Zn4Al (space group Cmmm) / GAM (remark: doubtful: it relaxed to a cell whose proportions differ from the given one's by over 8%) / unit cell volume (10 atoms) 175.1 Å³
Fe₆In₂SnPb₃ (space group Imm2) / r2SCAN+rVV10 (remark: not the ground state) / volume of the unit cell 460.4 Å³ / number of atoms in the cell 24
SrPbF₄ (space group P4/mmm) / PBE / unit cell volume (Z = 1) 104.1 Å³
Mn₃Co₆Ga₂Sn (space group P3̄m1) / MACE-MPA-0 (machine-learned potential) / volume of the conventional unit cell 148.6 Å³ / number of formula units Z 1 / volume per atom 12.39 Å³
Cu₂Ga₂SeTe₃ (space group C2) / PET-OMat-S (machine-learned potential) / unit-cell volume (16 atoms) 427.7 Å³
BaSr₂Fe₂N₄ (space group Immm) / r2SCAN / volume of the conventional unit cell 337.1 Å³ / number of formula units Z 2
Ta₃NbAsN₃ (space group Cm) / PET-OMAD-S (machine-learned potential) / unit cell volume (Z = 2) 196.5 Å³
Eu (space group P6₃/mmc) / HSE12s / unit cell volume (2 atoms) 106.0 Å³ / volume per atom 52.99 Å³
PbSnCl₄ (space group R3̄m) / r2SCAN+rVV10 / unit-cell volume (hexagonal axes) 529.3 Å³ / number of formula units Z 3
Ga₄As₃P (space group P4̄3m) / SevenNet-l3i5 (machine-learned potential) / volume of the conventional unit cell (8 atoms) 183.2 Å³
hcp Cd (space group P6₃/mmc) / PET-MAD-S 1.6 (machine-learned potential) (remark: doubtful: it relaxed to a cell whose proportions differ from the given one's by over 8%) / cell volume 44.55 Å³ / number of atoms in the cell 2
CoAl₅ (space group P4/mmm) / r2SCAN / conventional cell volume 86.32 Å³ / number of atoms in the cell 6
BaTaO3 (space group Pm-3m) / PBEsol / unit cell volume (Z = 1) 67.74 Å³
Cu2Al3 (space group Fmmm) / MACE-MPA-0 (machine-learned potential) / cell volume 282.9 Å³ / number of formula units Z 4
NbP (space group I41md) / PET-OMat-S (machine-learned potential) / conventional cell volume (8 atoms) 129.3 Å³
Fe3Al (space group R-3m) / r2SCAN / unit cell volume (hexagonal axes) 290.4 Å³ / number of atoms in the cell 24 / volume per atom 12.10 Å³
LaCuS₂ (space group Pnma) / PBEsol / volume of the unit cell 359.2 Å³ / number of formula units Z 4
Sn (space group P6₃/mmc) / PBEsol / volume of the unit cell (8 atoms) 278.8 Å³ / volume per atom 34.85 Å³
LiAgZnBr₄ (space group I4̄) / r2SCANh / unit cell volume (14 atoms) 397.3 Å³
Ti₄FeIr₂Co (space group R3̄m) / PBEsol / conventional cell volume (hexagonal axes, Z = 3) 330.1 Å³
In₂PSb (space group P4/mmm) / r2SCAN / volume of the unit cell 99.01 Å³ / number of formula units Z 1
HfRu₂Si₂ (space group I4/mmm) / HSE06 / conventional cell volume (10 atoms) 152.0 Å³ / volume per atom 15.20 Å³
SnMoS₄ (space group Cm) / PBE+D3(BJ) / cell volume (Z = 2) 235.5 Å³
NaBa₂VO₅ (space group Cc) / r2SCAN / cell volume V 601.6 Å³ / number of atoms in the cell 36
MgBe5S2Te4 (space group P3m1) / PBEsol+D3(BJ) / unit-cell volume (Z = 1) 242.4 Å³
La₃GdNi₄ (space group P3m1) / r2SCAN / unit cell volume 202.5 Å³ / number of formula units Z 1
HfZrO₄ (space group Pc) / MACE-MPA-0 (machine-learned potential) / unit-cell volume 138.5 Å³ / number of atoms in the cell 12
Cs₂ZnCl₄F (space group P4/mmm) / SevenNet-l3i5 (machine-learned potential) / unit cell volume 258.8 Å³ / number of formula units Z 1
AcSn2Br7 (space group P21/m) / r2SCAN+rVV10 / unit-cell volume (20 atoms) 622.8 Å³ / volume per atom 31.14 Å³
YLuCl6 (space group P-6) / PBEsol / cell volume 182.6 Å³ / number of atoms in the cell 8
Sr₄Ca₄Co₅Fe₃O₂₄ (space group P1) / r2SCAN / conventional cell volume 431.6 Å³ / number of atoms in the cell 40
LiBa₂CuSb₂ (space group P6̄m2) / r2SCAN / unit-cell volume 182.7 Å³ / number of formula units Z 1